Simulation summary

Mg6NbO8 (Cmmm) was studied in r²SCAN with independent particles and G0W0's gap, where absorption reaches 1 per μm (remark: by direct transitions alone, 2.47 eV above the indirect gap), where its photon energy at which absorption reaches 1 per μm equals 4.54 eV.

Within r²SCAN+U with independent particles and HSE06's gap, where absorption reaches 1 per μm, 3R-cuprous ferrite (gap: HSE06, wavelength: 589, thickness: 50) (remark: by direct transitions alone, 0.19 eV above the indirect gap) is found to have a photon energy at which absorption reaches 1 per μm of 1.96 eV.

Within r²SCAN with independent particles and HSE06's gap, where absorption reaches 1 per μm, Mg$_{2}$ZnTe$_{3}$ (Cmc2$_{1}$) is found to have a photon energy at which absorption reaches 1 per μm of 2.98 eV.

Within r²SCAN+rVV10 with independent particles and HSE06's gap, where absorption reaches 1 per μm, LiVS$_{2}$ (lithium vanadium disulfide) (P6$_{3}$/mmc) (remark: by direct transitions alone, 0.05 eV above the indirect gap) is found to have a photon energy at which absorption reaches 1 per μm of 1.64 eV.